compound & space group & functional & result \\
\hline
tetragonal La-Nb-Ru compound LaNbRu & #129 & r2SCAN & unit cell volume (Z = 2) 138.7 Å³ \\
trigonal gallium aluminum nitride Ga5AlN6 & #157 & PBEsol & unit cell volume 134.5 Å³; number of formula units Z 1 \\